DFT results

CdSbS2Br (C2/m), holes
functional: HSE06+SOC
Seebeck coefficient at 600 K (doping 1e+18 per cm³): 706 μV/K
Seebeck coefficient at 600 K (doping 1e+19 per cm³): 507 μV/K
Seebeck coefficient at 600 K (doping 1e+20 per cm³): 311 μV/K
Seebeck coefficient at 600 K (doping 1e+21 per cm³): 127 μV/K

Ag2HgSiS4 (I-42m), holes
functional: HSE06+SOC
Seebeck coefficient at 600 K (doping 1e+18 per cm³): 668 μV/K
Seebeck coefficient at 600 K (doping 1e+19 per cm³): 470 μV/K
Seebeck coefficient at 600 K (doping 1e+20 per cm³): 275 μV/K
Seebeck coefficient at 600 K (doping 1e+21 per cm³): 118 μV/K

CaAg6F8 (R-3), electron carriers
functional: r2SCAN+SOC
remark: The undoped crystal's own electrons and holes change the coefficient by 10 μV/K or more up to 10¹⁸ per cm³ at 900 K, and the second set's often at heavier doping and lower temperature too. Those values hang on the gap, and on giving electrons and holes the same relaxation time. r2SCAN usually makes a gap too narrow. HSE06 gives these bands a gap of 2.36 eV
Seebeck coefficient at 600 K (doping 1e+18 per cm³): -504 μV/K
Seebeck coefficient at 600 K (doping 1e+19 per cm³): -309 μV/K
Seebeck coefficient at 600 K (doping 1e+20 per cm³): -132 μV/K

K2UGeO6 (P42/m), holes
functional: HSE06+SOC
remark: The holes are so heavy that they may hop rather than move in bands, which the calculation assumes
Seebeck coefficient at 600 K (doping 1e+18 per cm³): 753 μV/K
Seebeck coefficient at 600 K (doping 1e+19 per cm³): 555 μV/K
Seebeck coefficient at 600 K (doping 1e+20 per cm³): 357 μV/K
Seebeck coefficient at 600 K (doping 1e+21 per cm³): 164 μV/K

HfZr2Se6 (P-3m1), electron carriers
functional: r2SCAN+SOC
remark: The undoped crystal's own electrons and holes change the coefficient by 10 μV/K or more up to 10¹⁹ per cm³ at 600 K and up to 10¹⁹ at 900 K, and the second set's often at heavier doping and lower temperature too. Those values hang on the gap, and on giving electrons and holes the same relaxation time. r2SCAN usually makes a gap too narrow. HSE06 gives these bands a gap of 0.82 eV
Seebeck coefficient at 600 K (doping 1e+18 per cm³): -269 μV/K
Seebeck coefficient at 600 K (doping 1e+19 per cm³): -455 μV/K
Seebeck coefficient at 600 K (doping 1e+20 per cm³): -273 μV/K
Seebeck coefficient at 600 K (doping 1e+21 per cm³): -110 μV/K

ordered Sn0.8Ge0.2Se (I4), holes
functional: r2SCAN+SOC
remark: The undoped crystal's own electrons and holes change the coefficient by 10 μV/K or more up to 10¹⁹ per cm³ at 600 K and up to 10²⁰ at 900 K, and the second set's often at heavier doping and lower temperature too. Those values hang on the gap, and on giving electrons and holes the same relaxation time. r2SCAN usually makes a gap too narrow. HSE06 gives these bands a gap of 0.34 eV
Seebeck coefficient at 600 K (doping 1e+18 per cm³): 27 μV/K
Seebeck coefficient at 600 K (doping 1e+19 per cm³): 270 μV/K
Seebeck coefficient at 600 K (doping 1e+20 per cm³): 193 μV/K
Seebeck coefficient at 600 K (doping 1e+21 per cm³): 76 μV/K

ordered Cd0.2Zn0.8Te0.8S0.2 (Imm2), electron carriers
functional: HSE06+SOC
Seebeck coefficient at 600 K (doping 1e+18 per cm³): -329 μV/K
Seebeck coefficient at 600 K (doping 1e+19 per cm³): -150 μV/K
Seebeck coefficient at 600 K (doping 1e+20 per cm³): -54 μV/K

BaPtF (R-3m), holes
functional: HSE06+SOC
Seebeck coefficient at 600 K (doping 1e+18 per cm³): 732 μV/K
Seebeck coefficient at 600 K (doping 1e+19 per cm³): 558 μV/K
Seebeck coefficient at 600 K (doping 1e+20 per cm³): 360 μV/K
Seebeck coefficient at 600 K (doping 1e+21 per cm³): 161 μV/K